DFT results

When dilithium cuprate (Immm) is calculated with DFT (r2SCAN), the net magnetic moment is 0.00 μB/formula unit.